* indium monobromide (space group Cmcm, #63): DFT-LDA unit cell volume 228.8 Å³, number of formula units Z 4
* AlCuPt2 (space group I4/mmm, #139): PET-MAD-S 1.6 (machine-learned potential) unit cell volume 110.6 Å³, number of formula units Z 2